DFT results

Q: What does r²SCAN+U shifted to the HSE06 gap give for triclinic Fe4Ti2O9 [P-1, triclinic]?
A: The refractive index (589 nm, 47° from c) is 1.95, the index of refraction at 39° to the a-axis for a wavelength of 589 nm is 2.30 and the refractive index (589 nm, 46° from c) is 2.44.

Task: estimate the r²SCAN+U shifted to the HSE06 gap result for RbK2UF6 [R3].
Answer: index of refraction at 589 nm for light polarized perpendicular to the c-axis 1.48 and real part of the refractive index for E ∥ c at 589 nm 1.47

Task: estimate the r²SCAN+rVV10 shifted to the HSE06 gap result for rhombohedral TlPbTeI [R3m, rhombohedral].
Answer: index of refraction at 589 nm for light polarized perpendicular to the c-axis 3.74 and real part of the refractive index for E ∥ c at 589 nm 3.98

Q: What does r²SCAN+rVV10 shifted to the HSE06 gap give for orthorhombic Tl3PaS4 [Cmmm, orthorhombic]?
A: The RI at 589 nm (along a) is 3.03, the refractive index along the b axis at 589 nm is 3.29 and the real part of the refractive index for E ∥ c at 589 nm is 3.04.

Task: estimate the r²SCAN+rVV10 shifted to the HSE06 gap result for orthorhombic CsNa2Sn2Cl7 [Imm2, orthorhombic].
Answer: RI at 589 nm (along a) 2.51, refractive index along the b axis at 589 nm 2.12 and real part of the refractive index for E ∥ c at 589 nm 2.25

Q: What does r²SCAN shifted to the HSE06 gap give for K2Cr2US6 [C2/m]?
A: The refractive index at 589 nm normal to the ab plane is 2.20, the refractive index along the b axis at 589 nm is 2.63 and the RI at 589 nm (along a) is 2.75.

Task: estimate the r²SCAN+rVV10 shifted to the HSE06 gap result for Cs3Ce2YS6 [C2/m].
Answer: refractive index at 589 nm normal to the ab plane 2.02, RI at 589 nm (along a) 2.09 and refractive index along the b axis at 589 nm 2.09

Task: estimate the r²SCAN shifted to the HSE06 gap result for orthorhombic La4N2S3 [Pnnm, orthorhombic].
Answer: RI at 589 nm (along a) 2.63, refractive index along the b axis at 589 nm 2.68 and real part of the refractive index for E ∥ c at 589 nm 2.64